formula & symmetry & method & E_f [eV per atom] \\
\hline
cubic AlHfLiPt & F-43m & DFT (PBE) & -0.87 \\
Ag2HgSnTe4 & I-42m & r2SCAN meta-GGA & -0.18 \\